Calculations on the (110) surface of Pt3Au in Pmmm (11.4 Å film) with r2SCAN meta-GGA yield an average DOS within approximately ±0.2 eV of the Fermi level of 1.482 states/eV per atom.
Calculations on a (100)-oriented orthorhombic V<sub>2</sub>Pd<sub>3</sub> surface in No. 63 (thickness t = 13.5 Å) with r2SCAN meta-GGA yield an average DOS within approximately ±0.2 eV of the Fermi level of 0.853 states/eV per atom, a DOS spin polarization near E<sub>F</sub> of 31.08 % and a maximum atom-resolved spin moment of 1.765 Bohr magnetons.
Calculations on monoclinic Ca<sub>2</sub>W<sub>2</sub>N<sub>5</sub> in No. 12 (applied [010]–[001] shear of +3%) with DFT (PBEsol) yield an average DOS within approximately ±0.2 eV of the Fermi level of 0.193 states/eV per atom, a strain-induced change in total energy of 2.296 meV/atom and a shear stress τ of 1.686 GPa.
With rVV10, we obtain for a (111) surface slab of PdIn<sub>2</sub> (ca. 7 Å thick) (remark: doubtful) an average DOS within approximately ±0.2 eV of the Fermi level of 0.560 states/eV per atom.
With r2SCAN meta-GGA, we obtain for cubic AgTlVF<sub>6</sub> in No. 216 (remark: doubtful: the average over energy may be far from the value at the Fermi level itself, and can even change the other way) an average DOS within approximately ±0.2 eV of the Fermi level of 0.918 states/eV per atom.
Calculations on tetragonal Ba<sub>2</sub>Ag<sub>4</sub>InGe<sub>3</sub> in No. 115 (lattice parameters set to Ba<sub>2</sub>Ag<sub>4</sub>InSn<sub>3</sub> values) with r2SCAN meta-GGA yield an average DOS within approximately ±0.2 eV of the Fermi level of 0.517 states/eV per atom, a Voigt–Reuss–Hill shear modulus of 17.68 GPa, an E<sub>Hill</sub> of 44.83 GPa, an elastic stiffness constant C<sub>11</sub> of 61.39 GPa, an elastic stiffness constant C<sub>12</sub> of 10.02 GPa and an elastic stiffness constant C<sub>13</sub> of 24.05 GPa.
Calculations on tetragonal In<sub>2</sub>Sc<sub>2</sub>Zr in No. 139 with r²SCAN+SOC yield an average DOS within approximately ±0.2 eV of the Fermi level of 1.018 states/eV per atom.
With MS1, we obtain for MnRh2Al3 in P4/mmm (+2% biaxial strain in the (110) plane) an average DOS within approximately ±0.2 eV of the Fermi level of 0.316 states/eV per atom, a DOS spin polarization near E<sub>F</sub> of 2.12 %, a maximum atom-resolved spin moment of 1.988 Bohr magnetons, a strain-induced change in total energy of 6.088 meV/atom and a direction-averaged in-plane stress σ<sub>ip</sub> (positive for tension) of 5.050 GPa.
Calculations on tetragonal Ce<sub>2</sub>CuRuSi<sub>2</sub> in No. 115 with r2SCAN meta-GGA yield an average DOS within approximately ±0.2 eV of the Fermi level of 1.317 states/eV per atom, a DOS spin polarization near E<sub>F</sub> of 51.02 % and a maximum atom-resolved spin moment of 0.951 Bohr magnetons.
Calculations on rhombohedral Hf<sub>2</sub>VS<sub>6</sub> in No. 148 (pressurized to 3 GPa) with DFT-LDA (remark: doubtful) yield an average DOS within approximately ±0.2 eV of the Fermi level of 0.501 states/eV per atom.
Calculations on cubic AgTeF<sub>6</sub> in No. 225 with DFT-LDA yield an average DOS within approximately ±0.2 eV of the Fermi level of 0.142 states/eV per atom.
Calculations on tetragonal MgHf<sub>2</sub>Sn in No. 123 with optB86b-vdW yield an average DOS within approximately ±0.2 eV of the Fermi level of 0.781 states/eV per atom and a Fermi velocity averaged over the Fermi surface of 4.369 10⁵ m/s.
Calculations on orthorhombic Au<sub>3</sub>In in No. 25 (lattice parameters set to Au<sub>3</sub>Ag values) with HSE06 hybrid DFT yield an average DOS within approximately ±0.2 eV of the Fermi level of 0.244 states/eV per atom and a Fermi velocity averaged over the Fermi surface of 12.10 10⁵ m/s.
With r²SCAN+SOC, we obtain for a (11-20)-oriented rhombohedral Hf<sub>3</sub>RhS<sub>6</sub> surface in No. 148 (thickness t = 9.1 Å) an average DOS within approximately ±0.2 eV of the Fermi level of 0.282 states/eV per atom.
With DFT (PBEsol), we obtain for trigonal Ga<sub>2</sub>AlAs<sub>3</sub> in No. 164 an average DOS within approximately ±0.2 eV of the Fermi level of 0.491 states/eV per atom, a ħω_p (directional average) of 7.266 eV, a basal-plane Drude plasma energy ħω_p of 7.304 eV, an intraband plasma frequency ω<sub>p</sub> (E ∥ c) of 7.190 eV, a product of resistivity and electron mean free path, averaged over directions of 8.546 10⁻¹⁶ Ω m² and a resistivity–mean free path product in the basal plane of 8.428 10⁻¹⁶ Ω m².
With r2SCAN meta-GGA, we obtain for orthorhombic ordered YIn<sub>0.5</sub>Al<sub>0.5</sub> in No. 38 (lattice parameters set to Y<sub>2</sub>InSn values) an average DOS within approximately ±0.2 eV of the Fermi level of 0.818 states/eV per atom, a ħω_p (directional average) of 3.099 eV and a product of resistivity and electron mean free path, averaged over directions of 18.31 10⁻¹⁶ Ω m².
Calculations on tetragonal Ti<sub>4</sub>W in No. 87 with LDA (VWN) yield an average DOS within approximately ±0.2 eV of the Fermi level of 1.613 states/eV per atom.
Calculations on tetragonal Fe<sub>2</sub>PtPd in No. 123 (+0.8% biaxial strain parallel to (001)) with TPSS yield an average DOS within approximately ±0.2 eV of the Fermi level of 0.698 states/eV per atom, a Fermi velocity averaged over the Fermi surface of 4.283 10⁵ m/s, a DOS spin polarization near E<sub>F</sub> of -54.81 % and a maximum atom-resolved spin moment of 3.007 Bohr magnetons.
Calculations on monoclinic AgZnBi in No. 12 (+2.4% biaxial strain parallel to (010)) with HISS yield an average DOS within approximately ±0.2 eV of the Fermi level of 0.205 states/eV per atom, a strain-induced change in total energy of 2.525 meV/atom and a direction-averaged in-plane stress σ<sub>ip</sub> (positive for tension) of 0.780 GPa.
Calculations on cubic Pt<sub>7</sub>Ge in No. 225 with WC yield an average DOS within approximately ±0.2 eV of the Fermi level of 1.092 states/eV per atom.
Calculations on B8 BeTe with r2SCAN meta-GGA yield an average DOS within approximately ±0.2 eV of the Fermi level of 0.141 states/eV per atom and a ΔE relative to the ZB phase of 568.4 meV/atom.
With r2SCAN meta-GGA, we obtain for the (100) surface of Ti4TaN4 in I4/m (13.3 Å film) an average DOS within approximately ±0.2 eV of the Fermi level of 0.464 states/eV per atom.
Calculations on a (100)-oriented tetragonal CoPtNi<sub>2</sub> surface in No. 119 (thickness t = 7.2 Å) with r2SCAN meta-GGA (remark: doubtful) yield an average DOS within approximately ±0.2 eV of the Fermi level of 0.992 states/eV per atom.
With rVV10, we obtain for tetragonal NiPtAl<sub>2</sub> in No. 123 an average DOS within approximately ±0.2 eV of the Fermi level of 0.437 states/eV per atom and a Fermi velocity averaged over the Fermi surface of 6.403 10⁵ m/s.